Computed values

Crystal; Symmetry; Functional; Result
Mn-Pd-Co-Cu compound MnPdCoCu5; Pmm2; PBEsol; "volume of the conventional unit cell 95.04 Å³; number of formula units Z 1"
Mo4CP; I422; PET-OMat-S (machine-learned potential); "unit cell volume (Z = 2) 157.3 Å³; volume per atom 13.11 Å³"
MnCl3; R-3m; r2SCAN+rVV10; conventional cell volume (hexagonal axes, 48 atoms) 1358 Å³
PbCdF4; R-3m; PBEsol; "unit cell volume (hexagonal axes) 271.1 Å³; number of atoms in the cell 18; volume per atom 15.06 Å³"
Ni-Rh-Ir compound NiRhIr4; P4/mmm; r2SCAN; "unit cell volume 81.24 Å³; number of atoms in the cell 6"
δ1-MoN; -; PET-MAD-S 1.6 (machine-learned potential); "unit cell volume 20.19 Å³; number of formula units Z 1"
ScAlTa2O8; Imm2; HSE06; "cell volume 265.2 Å³; number of atoms in the cell 24"
ordered ZrTiSi0.5Ge0.5; Imma; PBEsol; "unit cell volume 417.5 Å³; number of atoms in the cell 24"